Calculated properties

- Mg₃Al intermetallic (space group Pm3̄m): r²SCAN cell volume 82.60 Å³, number of formula units Z 1
- CdZnSe₂ (cadmium zinc selenide) (space group P4̄m2): r²SCAN cell volume 102.6 Å³, number of formula units Z 1
- Ir3MnN (space group Pm-3m): PBE (remark: not the ground state) unit cell volume 67.87 Å³, number of atoms in the cell 5, volume per atom 13.57 Å³
- Mg₂CdHg₂Te₅ (magnesium cadmium mercury telluride) (space group C222₁): HSE06 conventional cell volume 1388 Å³, number of formula units Z 4, volume per atom 34.69 Å³
- NpPt₁₅Al₄ intermetallic (space group P4/m): r²SCAN unit-cell volume (20 atoms) 307.4 Å³, volume per atom 15.37 Å³
- Hf₄Ta₃Pb₂C₆ (hafnium tantalum lead carbide) (space group P3̄m1): r²SCAN unit-cell volume 222.8 Å³, number of formula units Z 1, volume per atom 14.85 Å³
- Fe₂NbV₃P₆O₂₄ (space group P1): r²SCAN+U volume of the conventional unit cell 446.0 Å³, number of formula units Z 1, volume per atom 12.39 Å³
- La₂TiAlSe₆ (lanthanum titanium aluminum selenide) (space group P4/mmm): PBE volume of the unit cell (10 atoms) 243.9 Å³, volume per atom 24.39 Å³
- BaAg₂In₉ intermetallic (space group P6/mmm): r²SCAN conventional cell volume (Z = 1) 327.1 Å³
- Bi₂FeGaO₆ (bismuth iron gallium oxide) (space group R3): r²SCAN+U unit cell volume (hexagonal axes, 30 atoms) 371.4 Å³, volume per atom 12.38 Å³
- epsilon-FeSi: PET-OMat-S (machine-learned potential) unit cell volume (8 atoms) 87.91 Å³, volume per atom 10.99 Å³
- Li2CaMg2ON2 (space group R-3m): r²SCAN+rVV10 cell volume (hexagonal axes, Z = 3) 269.3 Å³
- TlCa₂IO₆ (space group R3): r²SCAN cell volume (hexagonal axes, Z = 3) 464.6 Å³, volume per atom 15.49 Å³
- WO₂F₂ (space group P2₁2₁2₁): r²SCAN+rVV10 conventional cell volume (Z = 4) 288.6 Å³, volume per atom 14.43 Å³
- MgSiO3 (space group Pmma): r²SCAN unit cell volume (10 atoms) 110.7 Å³, volume per atom 11.07 Å³
- LaFe₂AlO₆ (lanthanum iron aluminum oxide) (space group P4/mmm): r²SCAN unit cell volume 110.7 Å³, number of atoms in the cell 10
- Sr4SbPBr2 (space group I-4m2): HSE06 volume of the unit cell (16 atoms) 552.0 Å³
- SnCdO₂ (tin cadmium oxide) (space group P4mm): LDA unit cell volume 64.88 Å³, number of atoms in the cell 4
- LaNi₂Sn intermetallic (space group R3̄m): MS-PBEl conventional cell volume (hexagonal axes) 239.4 Å³, number of formula units Z 3
- RbAsH (space group P-1): HSE06 cell volume V (6 atoms) 161.0 Å³
- Al₅P₃Sb₂ (space group R3m): PET-OMAD-S (machine-learned potential) conventional cell volume (hexagonal axes) 707.5 Å³, number of formula units Z 3
- ordered Hf₂.₅Zr₀.₅As₄ (space group I4̄): PET-OMAD-S (machine-learned potential) unit-cell volume (28 atoms) 522.9 Å³, volume per atom 18.67 Å³
- Pt₂ZnGa₂ intermetallic (space group P3̄m1): r²SCAN unit cell volume 80.76 Å³, number of atoms in the cell 5, volume per atom 16.15 Å³
- BaPbTi₂O₆ (barium lead titanium oxide) (space group Pmm2): MACE-MPA-0 (machine-learned potential) unit cell volume 140.4 Å³, number of atoms in the cell 10
- NaInHfBr₆ (sodium indium hafnium bromide) (space group R3): r²SCAN+rVV10 unit-cell volume (hexagonal axes) 838.1 Å³, number of atoms in the cell 27, volume per atom 31.04 Å³
- HfMnPt2 (space group I4/mmm): HSE06 unit cell volume 131.5 Å³, number of formula units Z 2, volume per atom 16.43 Å³
- Cs2PdCl2F3 (space group I4/mmm): r²SCAN cell volume V (32 atoms) 880.0 Å³
- Ba₂Ga₂Sn₃ intermetallic (space group C2/m): r²SCAN volume of the conventional unit cell (Z = 2) 436.0 Å³
- CaSn(BO3)2 (space group R-3): r²SCAN unit cell volume (hexagonal axes, 30 atoms) 330.6 Å³
- InAg₂AsSe₄ (space group I4̄): PBEsol unit-cell volume 435.6 Å³, number of atoms in the cell 16
- ordered Zn₀.₅Mg₀.₅O (space group Pmmn): PET-MAD-S 1.6+D3(BJ) (machine-learned potential) conventional cell volume 75.06 Å³, number of atoms in the cell 8, volume per atom 9.382 Å³
- Sc₂O₃ (scandium oxide) (space group R3m): rigid-ion Morse (force field) unit cell volume (hexagonal axes) 189.8 Å³, number of formula units Z 3, volume per atom 12.65 Å³